Simulation summary

- Tl2Cr2O7 [P-1]: HSE06 hybrid DFT calculated direct band gap 3.15 eV, calculated fundamental gap including spin–orbit effects 3.06 eV, calculated Eg^dir (with SOC) 3.12 eV
- Ba2Ti3S8 [C2/m]: HSE06 hybrid DFT calculated direct band gap 1.58 eV, calculated fundamental gap including spin–orbit effects 1.57 eV
- CsKSn2O3 [R-3m]: HSE06 hybrid DFT calculated direct band gap 1.63 eV, calculated fundamental gap including spin–orbit effects 1.53 eV, density ρ 4.51 g/cc, signed distance to the hull of all other phases (positive above) 41 meV per atom
- Ca4RhO6 [R-3c]: HSE06 hybrid DFT calculated direct band gap 1.46 eV